| Compound | Symmetry | System | Theory | Remark | Formation energy with Fermi level in mid gap [eV] |
|---|---|---|---|---|---|
| SrCa₂O₃ | P3̄m1, no. 164 | point defect V_Ca, at the allowed chemical potentials that minimize its formation energy | r2SCAN with HSE06 band edges | - | 0.83 |
| Rb₂TbYO₄ | P3̄m1, no. 164 | point defect V_Rb, at the allowed chemical potentials that minimize its formation energy | r2SCAN with HSE06 band edges | further charges may be stable | -0.25 |
| K₆Na₃GaSb₄ | P6₃/mmc, no. 194 | point defect V_K, at the allowed chemical potentials that minimize its formation energy | r2SCAN+rVV10 with HSE06 band edges | further charges may be stable | 0.56 |
| ordered MgSn₀.₅Si₀.₅As₂ | I4̄, no. 82 | point defect Mg_Sn, at the allowed chemical potentials that minimize its formation energy | r2SCAN+rVV10 with HSE06 band edges | further charges may be stable | 1.20 |